Q: What does r2SCAN+rVV10 give for Ba2HgThS5 in Cmc21?
A: The occupation n_5p per Ba atom is 6.0, the occupied Ba 5p band centre relative to the VBM is -12.00 eV, the occupation n_5d per Hg atom is 9.9, the occupied Hg 5d band centre relative to the VBM is -6.25 eV, the occupation n_6d per Th atom is 2.3 and the occupation n_5f per Th atom is 0.7.

Q: What does r2SCAN give for wurtzite-stannite Ag2ZnSiS4?
A: The occupation n_4d per Ag atom is 9.8, the occupied Ag 4d band centre relative to the VBM is -3.12 eV, the occupation n_3d per Zn atom is 10, the occupied Zn 3d band centre relative to the VBM is -6.87 eV, the occupation n_3p per Si atom is 2.2 and the occupation n_3p per S atom is 4.9.

Q: What does r2SCAN+U give for BaLa2Co3O9 in P-1?
A: The occupation n_5p per Ba atom is 5.9, the occupied Ba 5p band centre relative to the VBM is -10.36 eV, the occupation n_5d per La atom is 1.1, the occupied La 5d band centre relative to the VBM is -2.88 eV, the occupation n_4f per La atom is 0.2 and the occupied La 4f band centre relative to the VBM is -1.99 eV.

Task: estimate the r2SCAN result for Ag12Al3Sn in P4/mmm.
Answer: occupation n_4d per Ag atom 9.8, DOS-weighted average of E − EF over occupied Ag 4d states -5.21 eV, occupation n_3p per Al atom 2.6, DOS-weighted average of E − EF over occupied Al 3p states -3.48 eV, occupation n_5s per Sn atom 1.7 and DOS-weighted average of E − EF over occupied Sn 5s states -7.42 eV

Q: What does r2SCAN+rVV10 give for C8H6BrNS2 in P21?
A: The occupation n_3p per S atom is 3.8, the occupied S 3p band centre relative to the VBM is -3.47 eV, the occupation n_4p per Br atom is 5.0 and the occupied Br 4p band centre relative to the VBM is -2.98 eV.

Task: estimate the r2SCAN+U result for barbosalite (Fe3(PO4)2(OH)2).
Answer: occupation n_2p per O atom 5.1 and occupied O 2p band centre relative to the VBM -4.48 eV

Q: What does r2SCAN give for LaSc3 in P-6m2?
A: The occupation n_5d per La atom is 2.7, the DOS-weighted average of E − EF over occupied La 5d states is -1.12 eV, the occupation n_4f per La atom is 0.1, the DOS-weighted average of E − EF over occupied La 4f states is -0.62 eV, the occupation n_3d per Sc atom is 1.8 and the DOS-weighted average of E − EF over occupied Sc 3d states is -0.82 eV.

Task: estimate the r2SCAN+rVV10 result for C8H10ClNO3 in P-1.
Answer: occupation n_2p per C atom 2.7, occupied C 2p band centre relative to the VBM -4.67 eV, occupation n_1s per H atom 0.6, occupied H 1s band centre relative to the VBM -5.78 eV, occupation n_2p per O atom 4.8 and occupied O 2p band centre relative to the VBM -3.35 eV

Q: What does r2SCAN give for HfTiPd2Cu2In2 in P-4m2?
A: The occupation n_3d per Cu atom is 9.7, the DOS-weighted average of E − EF over occupied Cu 3d states is -3.30 eV, the occupation n_5s per In atom is 1.1, the DOS-weighted average of E − EF over occupied In 5s states is -6.62 eV, the occupation n_5p per In atom is 2.7 and the DOS-weighted average of E − EF over occupied In 5p states is -3.17 eV.

Q: What does r2SCAN give for HfCo4As2 in P42/mnm?
A: The occupation n_4p per As atom is 3.9 and the DOS-weighted average of E − EF over occupied As 4p states is -5.30 eV.

Q: What does r2SCAN give for Mn2RhN in R-3m?
A: The occupation n_3d per Mn atom is 5.4, the DOS-weighted average of E − EF over occupied Mn 3d states is -3.44 eV, the occupation n_4d per Rh atom is 8.4, the DOS-weighted average of E − EF over occupied Rh 4d states is -2.69 eV, the occupation n_2p per N atom is 4.4 and the DOS-weighted average of E − EF over occupied N 2p states is -5.54 eV.

Task: estimate the r2SCAN result for BaCaRh2N2 in P-4m2.
Answer: occupation n_5p per Ba atom 6.0, DOS-weighted average of E − EF over occupied Ba 5p states -13.02 eV, occupation n_4d per Rh atom 8.0, DOS-weighted average of E − EF over occupied Rh 4d states -2.33 eV, occupation n_2p per N atom 4.2 and DOS-weighted average of E − EF over occupied N 2p states -4.08 eV

Q: What does r2SCAN+U give for TlFeCr2O8 in C2/m?
A: The occupation n_3d per Cr atom is 3.9, the occupied Cr 3d band centre relative to the VBM is -3.71 eV, the occupation n_2p per O atom is 4.7 and the occupied O 2p band centre relative to the VBM is -2.30 eV.

Task: estimate the r2SCAN+rVV10 result for Sn(SCN)2 in P-1.
Answer: occupation n_5s per Sn atom 1.8, occupied Sn 5s band centre relative to the VBM -4.63 eV, occupation n_5p per Sn atom 1.3, occupied Sn 5p band centre relative to the VBM -3.96 eV, occupation n_2p per C atom 2.1 and occupied C 2p band centre relative to the VBM -4.79 eV

Task: estimate the r2SCAN result for Sc3PdPt2Ga3 in P-62m.
Answer: occupation n_3d per Sc atom 1.8, DOS-weighted average of E − EF over occupied Sc 3d states -2.41 eV, occupation n_4d per Pd atom 9.2, DOS-weighted average of E − EF over occupied Pd 4d states -3.69 eV, occupation n_5d per Pt atom 8.9 and DOS-weighted average of E − EF over occupied Pt 5d states -3.77 eV

Q: What does r2SCAN+U give for RbPu(CO3)2 in C2/c?
A: The occupation n_2p per C atom is 1.4, the occupied C 2p band centre relative to the VBM is -8.00 eV, the occupation n_2p per O atom is 4.7 and the occupied O 2p band centre relative to the VBM is -5.19 eV.

Q: What does r2SCAN give for NbNi14Sn in P4/mmm?
A: The occupation n_5p per Sn atom is 3.1 and the DOS-weighted average of E − EF over occupied Sn 5p states is -4.83 eV.

Task: estimate the r2SCAN result for ZrRhIrPt in Pmmm.
Answer: occupation n_5d per Pt atom 8.8 and DOS-weighted average of E − EF over occupied Pt 5d states -3.94 eV

Task: estimate the r2SCAN+rVV10 result for K3CeY2Se6 in C2/m.
Answer: occupation n_4p per Se atom 4.9 and occupied Se 4p band centre relative to the VBM -2.83 eV

Q: What does r2SCAN+U give for Sr6Ni2RuO12 in C2/m?
A: The occupation n_3d per Ni atom is 8.0, the DOS-weighted average of E − EF over occupied Ni 3d states is -3.60 eV, the occupation n_4d per Ru atom is 5.5, the DOS-weighted average of E − EF over occupied Ru 4d states is -4.56 eV, the occupation n_2p per O atom is 5.1 and the DOS-weighted average of E − EF over occupied O 2p states is -2.24 eV.

Task: estimate the r2SCAN result for SrCu2Se2 in P-3m1.
Answer: occupation n_3d per Cu atom 9.8, occupied Cu 3d band centre relative to the VBM -2.07 eV, occupation n_4p per Se atom 5.2 and occupied Se 4p band centre relative to the VBM -3.84 eV

Q: What does r2SCAN+rVV10 give for KHg2Br5 in P21/m?
A: The occupation n_3p per K atom is 6.0, the occupied K 3p band centre relative to the VBM is -12.56 eV, the occupation n_5d per Hg atom is 9.9, the occupied Hg 5d band centre relative to the VBM is -5.74 eV, the occupation n_4p per Br atom is 5.5 and the occupied Br 4p band centre relative to the VBM is -1.50 eV.

Task: estimate the r2SCAN+rVV10 result for K6PbBr8 in R-3.
Answer: occupation n_3p per K atom 6.0, occupied K 3p band centre relative to the VBM -12.06 eV, occupation n_6s per Pb atom 2.0, occupied Pb 6s band centre relative to the VBM -6.09 eV, occupation n_6p per Pb atom 1.4 and occupation n_4p per Br atom 5.7

Q: What does r2SCAN+rVV10 give for K6OBr2Cl2 in C2/m?
A: The occupation n_3p per K atom is 6.0, the occupied K 3p band centre relative to the VBM is -13.63 eV, the occupation n_2p per O atom is 5.4, the occupied O 2p band centre relative to the VBM is -0.06 eV, the occupation n_4p per Br atom is 5.7 and the occupied Br 4p band centre relative to the VBM is -2.92 eV.

Q: What does r2SCAN give for Tl2Al2Sb2O7 in P-3m1?
A: The occupation n_5s per Sb atom is 1.4, the occupied Sb 5s band centre relative to the VBM is -5.84 eV, the occupation n_5p per Sb atom is 1.6, the occupied Sb 5p band centre relative to the VBM is -2.95 eV, the occupation n_2p per O atom is 5.1 and the occupied O 2p band centre relative to the VBM is -2.32 eV.

Task: estimate the r2SCAN result for SrCaBiCmO6 in P-1.
Answer: number of electrons in occupied 5f states per curium atom 7.1, centre of the filled Cm 5f band with respect to the valence band maximum -0.92 eV, occupation n_2p per O atom 5.0 and occupied O 2p band centre relative to the VBM -2.56 eV

Q: What does r2SCAN+rVV10 give for Ga2Po5 in I4/m?
A: The occupation n_4s per Ga atom is 1.2, the occupied Ga 4s band centre relative to the VBM is -6.12 eV, the occupation n_4p per Ga atom is 1.9, the occupied Ga 4p band centre relative to the VBM is -4.33 eV, the occupation n_6p per Po atom is 4.1 and the occupied Po 6p band centre relative to the VBM is -2.22 eV.

Q: What does r2SCAN give for ScGa in I41/amd?
A: The occupation n_3d per Sc atom is 1.7, the DOS-weighted average of E − EF over occupied Sc 3d states is -1.47 eV, the occupation n_4s per Ga atom is 1.1, the DOS-weighted average of E − EF over occupied Ga 4s states is -6.46 eV, the occupation n_4p per Ga atom is 2.6 and the DOS-weighted average of E − EF over occupied Ga 4p states is -2.22 eV.

Task: estimate the r2SCAN result for Y2Ni2Sb in P4/mbm.
Answer: occupation n_4d per Y atom 2.2, DOS-weighted average of E − EF over occupied Y 4d states -2.45 eV, occupation n_3d per Ni atom 8.9, DOS-weighted average of E − EF over occupied Ni 3d states -1.75 eV, occupation n_5s per Sb atom 1.5 and DOS-weighted average of E − EF over occupied Sb 5s states -10.07 eV

Q: What does r2SCAN+rVV10 give for Tl2LaYS4 in P2/m?
A: The occupation n_4d per Y atom is 1.7, the occupation n_3p per S atom is 4.7 and the occupied S 3p band centre relative to the VBM is -2.32 eV.

Q: What does r2SCAN+rVV10 give for Sr4As2N in I4/mmm?
A: The occupation n_4s per As atom is 1.8, the DOS-weighted average of E − EF over occupied As 4s states is -8.92 eV, the occupation n_4p per As atom is 4.8, the DOS-weighted average of E − EF over occupied As 4p states is -0.78 eV, the occupation n_2p per N atom is 4.6 and the DOS-weighted average of E − EF over occupied N 2p states is -1.32 eV.

Q: What does r2SCAN give for Sc2MgPd4Ga in R-3m?
A: The occupation n_3d per Sc atom is 1.7, the DOS-weighted average of E − EF over occupied Sc 3d states is -2.67 eV, the occupation n_4d per Pd atom is 9.4, the DOS-weighted average of E − EF over occupied Pd 4d states is -3.52 eV, the occupation n_4s per Ga atom is 1.2 and the DOS-weighted average of E − EF over occupied Ga 4s states is -6.78 eV.